First-principles data

Cd3Sn2MgO6 [P4mm] by r2SCAN meta-GGA → theoretical band gap 0.17 eV
Mg₂ZnS₃(11-20) slab [P-3m1], thickness t = 7.3 Å by DFT (PBEsol) → theoretical band gap 1.60 eV
MoTeS [I-4m2] by r2SCAN+D4 → theoretical band gap 0.00 eV
BaMgTe₂ [P2/m] by HSEsol → theoretical band gap 2.22 eV
NaPH₂Se₄ [Fdd2] by DD-r2SCANH with spin-orbit coupling → theoretical band gap 2.77 eV
Li₂SiN₂ [P-3m1] by HSE06 hybrid DFT → theoretical band gap 4.25 eV
EuMg(SO₄)₂ [P-3] by r2SCAN meta-GGA → theoretical band gap 2.14 eV
RbKAu₂Te₂ [Amm2] by HSE06 with spin-orbit coupling → theoretical band gap 2.40 eV
ThTeSe [P2₁3] by HSE06 hybrid DFT → theoretical band gap 2.38 eV
strontium titanate [P4mm] by HSE06 hybrid DFT → theoretical band gap 3.24 eV [lab value: SrTiO3 (perovskite): band gap 3.2 eV (indirect, approximate)]
LiCaAs [Pnma], spin-paired calculation by DFT (PBE) → theoretical band gap 1.19 eV
HfTaSe₄ [P2/m] by LDA (VWN) → theoretical band gap 0.00 eV
MgAl₂S₂Se₂ [R-3m], (0001) in-plane biaxial strain of -1.6% by PBE+D3(BJ) → theoretical band gap 2.31 eV
Al₂BAs₃ [I-4m2] by GW (G0W0@PBE) → theoretical band gap 1.47 eV
antifluorite rubidium sulfide by GW (G0W0@PBE) → theoretical band gap 3.65 eV
La(CN₂)F [Cmcm] by HSE06 hybrid DFT → theoretical band gap 3.95 eV